Calculated properties

Q: What does PBEsol give for ZrPdSn (F-43m, cubic)?
A: The cell volume is 251.3 Å³ and the number of atoms in the cell is 12.

Task: estimate the TM result for LiAlS2 (P-4m2, tetragonal).
Answer: cell volume 76.40 Å³ and number of atoms in the cell 4

Q: What does MACE-MPA-0 (machine-learned potential) give for GaAlP2 (P-4m2, tetragonal)?
A: The cell volume is 83.28 Å³ and the number of formula units Z is 1.

Q: What does r²SCAN give for La2TiO5 (Pnma, orthorhombic)?
A: The cell volume (32 atoms) is 495.7 Å³.

Q: What does PET-OMat-S (machine-learned potential) give for Re3MoO12 (P4/mmm, tetragonal)?
A: The cell volume (16 atoms) is 218.7 Å³.

Task: estimate the r2SCAN+U result for Cs2FeSnF6 (Immm, orthorhombic).
Answer: cell volume (Z = 2) 362.8 Å³

Task: estimate the PET-OMAD-S+D3(BJ) (machine-learned potential) result for PtS2 (P63mc, hexagonal) (remark: doubtful: it relaxed to a cell whose proportions differ from the given one's by over 8%).
Answer: cell volume (6 atoms) 103.5 Å³

Task: estimate the SCAN result for CaScS2 (R-3m).
Answer: cell volume (hexagonal axes, 12 atoms) 240.1 Å³ and volume per atom 20.00 Å³

Task: estimate the revPBE result for V2Se5 (I4/mmm, tetragonal).
Answer: cell volume 508.7 Å³, number of formula units Z 2 and volume per atom 36.34 Å³

Task: estimate the LDA result for Cd2HgF6 (Immm, orthorhombic).
Answer: cell volume (18 atoms) 231.1 Å³ and volume per atom 12.84 Å³

Q: What does r²SCAN give for Ti6MnGe (R-3m, rhombohedral)?
A: The cell volume (hexagonal axes, Z = 3) is 389.8 Å³ and the volume per atom is 16.24 Å³.

Q: What does r2SCAN-L give for MgRuIn (Pmmm)?
A: The cell volume (Z = 1) is 61.56 Å³.

Q: What does PBEsol give for Be2Zn3Se5 (R3m, rhombohedral)?
A: The cell volume (hexagonal axes) is 605.0 Å³ and the number of formula units Z is 3.

Q: What does r²SCAN give for TaAg5 (C2/m)?
A: The cell volume (Z = 2) is 206.4 Å³.

Task: estimate the r2SCAN+rVV10 result for GeSc2Se4 (R3m, rhombohedral).
Answer: cell volume (hexagonal axes, 21 atoms) 514.8 Å³

Q: What does PBEsol give for Ca4GeBr4 (P-43m, cubic)?
A: The cell volume (9 atoms) is 310.5 Å³ and the volume per atom is 34.50 Å³.

Task: estimate the PET-MAD-S 1.6 (machine-learned potential) result for CuVO3 (Im-3, cubic).
Answer: cell volume (Z = 8) 373.7 Å³

Q: What does GAM give for InN (P42/mnm, tetragonal)?
A: The cell volume (8 atoms) is 138.1 Å³.

Q: What does r²SCAN give for sudburyite (PdSb) (P63/mmc)?
A: The cell volume is 82.45 Å³ and the number of formula units Z is 2.

Task: estimate the r²SCAN result for Cu2SiS3 (Cmc21, orthorhombic).
Answer: cell volume (24 atoms) 418.8 Å³

Task: estimate the MACE-MPA-0 (machine-learned potential) result for ZrTi2Nb3Ni9 (P1, triclinic).
Answer: cell volume 205.2 Å³ and number of atoms in the cell 15

Task: estimate the PBEsol result for K4Pt2Te3Se (Cm, monoclinic).
Answer: cell volume 610.7 Å³ and number of atoms in the cell 20

Task: estimate the r²SCAN result for Nb3Ru4Al (Cmmm, orthorhombic).
Answer: cell volume 241.9 Å³ and number of formula units Z 2

Q: What does PBEsol give for Sr4N2FCl (R-3m, rhombohedral)?
A: The cell volume (hexagonal axes, Z = 3) is 490.7 Å³.